crystal; space group; theory; result
CdI2-type VI2; P-3m1; BEEF-vdW; "cell volume V 106.4 Å³; number of formula units Z 1"
Nb-Ir-Cu-Al compound NbIrCuAl; P4/nmm; PET-OMAD-S (machine-learned potential); "cell volume V 113.2 Å³; number of atoms in the cell 8; volume per atom 14.15 Å³"
Sc-Ir-In compound Sc2Ir3In2; R3m; DFT (r2SCAN); cell volume V (hexagonal axes, Z = 3) 388.3 Å³
GeTiO4; Pmn21; MACE-MPA-0 (machine-learned potential); "cell volume V 122.6 Å³; number of atoms in the cell 12; volume per atom 10.22 Å³"
AsP3O4F4; P1; rVV10; "cell volume V 192.2 Å³; number of atoms in the cell 12; volume per atom 16.01 Å³"
HP1-SiS2; P21/c; HSE06+D3; cell volume V (12 atoms) 287.1 Å³
InGa4AlAs2N4; P1; DFT (PBEsol); "cell volume V 177.4 Å³; number of atoms in the cell 12"
Pd-Pt-Cu-Al compound Pd3PtCu2Al2; Fmm2; DFT (PBEsol); "cell volume V 430.5 Å³; number of formula units Z 4"
CuInNF; P3m1; WC; "cell volume V 61.00 Å³; number of atoms in the cell 4; volume per atom 15.25 Å³"
Pd5SiAs; P4/mmm; DFT (PBEsol); "cell volume V 104.2 Å³; number of atoms in the cell 7"
gamma-Ag3SI; -; HSE06+D3; "cell volume V (hexagonal axes, Z = 3) 334.9 Å³; volume per atom 22.33 Å³"
Mg2CdPbO4; P4mm; rev-vdW-DF2; "cell volume V 122.4 Å³; number of formula units Z 1"